Calculated properties

Calculations on Zn on N's site in Sr2ZnN2 (space group I4/mmm) with r²SCAN with HSE06 band edges yield a ZPL position for hole capture by a center of charge 0 of 1.29 eV, a reorganization energy for hole capture by the q = 0 defect of 0.36 eV, a mean phonon energy ħω for hole capture at q = 0 of 47 meV and an E$_{em}$ (radiative h⁺ capture, initial charge 0) of 0.94 eV.
Calculations on SrAg$_{2}$ZrF$_{8}$ (space group Pmmm) with r2SCAN yield a density of states effective mass for electrons of 0.64 m₀, a 300 K effective density of conduction-band states N$_{C}$ of 1.3e+19 per cm³, an energy separation to the next conduction band of 0.61 eV, a m$_{h}$ of 17 m₀, a m*$_{DOS}$,h of 16 m₀ and an effective DOS N$_{v}$ (T = 300 K) of 1.7e+21 per cm³.
Calculations on LaAuZn$_{2}$In (space group I-4m2) with r2SCAN yield an ε″ (interband, 0.5 eV) of 72, an ε″ (interband, 0.75 eV) of 53, an ε″ (interband, 1 eV) of 26, an ε″ (interband, 1.25 eV) of 17, an ε″ (interband, 1.5 eV) of 14 and an ε″ (interband, 2 eV) of 16.
Calculations on DyMnCo$_{4}$ (space group P6$_{3}$mc) with r2SCAN (remark: 4f moments left out) yield a magnetic moment per atom of 1.73 μB per atom.
With r2SCAN, we obtain for V$_{4}$CoRu$_{5}$ (space group P4/mmm) a V 3d partial density of states at the Fermi level per eV per V atom of 0.98, a Co 3d partial density of states at the Fermi level per eV per Co atom of 0.73 and a Ru 4d partial density of states at the Fermi level per eV per Ru atom of 0.47.
With r2SCAN, we obtain for Y2Mg2Fe (space group I4/mmm) an average on-site plus induced spin moment μ$_{s}$ per Fe of 1.92 Bohr magnetons.
Calculations on CoAl$_{4}$B$_{2}$O$_{10}$ (space group P2$_{1}$/c) with r²SCAN+U yield a 2p-projected electron count per O site in the occupied bands of 5.1 and an oxygen 2p band centre (filled states only, valence band top at zero) of -3.91 eV.
With r2SCAN, we obtain for Ti$_{5}$Ta$_{2}$Nb$_{4}$ (space group C2/m) a Bader partial charge averaged over Ti sites of 0.67 e, a Bader partial charge averaged over Ta sites of -0.52 e and a Bader partial charge averaged over Nb sites of -0.57 e.
With r2SCAN, we obtain for Ba$_{3}$Al$_{4}$O$_{9}$ (space group P-1) an rms displacement u$_{rms}$ of O along [100] at T = 298 K of 0.101 Å, an rms vibrational amplitude of O in the b direction at 298 K of 0.100 Å and an O c-axis RMS displacement at 298 K of 0.104 Å.
Calculations on PdAuTe$_{4}$ (space group P2/m) with r²SCAN+rVV10 yield a calculated bandgap energy of 0.00 eV.
Calculations on BaLa2Nb2O9 (space group I4/mmm) with r2SCAN (remark: doubtful: it includes the strain energy of another functional's geometry) yield a formation energy from the elements of -3.40 eV atom⁻¹.
Calculations on Cu$_{4}$NiSi$_{2}$S$_{7}$ (space group P1) (temp. 600 K) with r2SCAN yield a cubic-to-harmonic force ratio in percent at classical thermal displacements of 29 and a 100 × τ$_{4ph}$⁻¹/τ$_{total}$⁻¹ for heat-carrying modes of 22.
With r2SCAN, we obtain for Ba$_{2}$RhAuGa (space group P4/nmm) an ε″ (interband, 3 eV) of 4.9 and an ε″ (interband, 5 eV) of 5.7.
Calculations on CaMo$_{2}$O$_{2}$(PO$_{4}$)$_{2}$ (space group C2/c) with r²SCAN+U yield a conduction-band effective mass along a of 0.69 m₀, an electron mass parallel to the b-axis of 1.8 m₀ and an electron effective mass perpendicular to the ab plane of 28 m₀.
With r²SCAN+rVV10 shifted to the HSE06 gap, we obtain for RbPSe6 (space group Pca21) an index of refraction along a at a wavelength of 589 nm of 2.79, a b-axis refractive index at 589 nm of 3.19 and a refractive index n in the crystallographic c direction at λ = 589 nm of 2.98.
Calculations on CoNi3Pt (space group P21/m) with r²SCAN + SOC yield a Co orbital magnetic moment (spin quantization axis along b) of 0.060 Bohr magnetons.